{"compound": "Se6TlU2", "space_group": "Immm", "method": "r²SCAN+rVV10", "partial DOS of Tl 6s states at EF per eV and Tl atom": 0.001, "partial DOS of Tl 6p states at EF per eV and Tl atom": 0.002, "partial DOS of U 6d states at EF per eV and U atom": 0.015, "partial DOS of U 5f states at EF per eV and U atom": 0.33, "partial DOS of Se 4p states at EF per eV and Se atom": 0.082}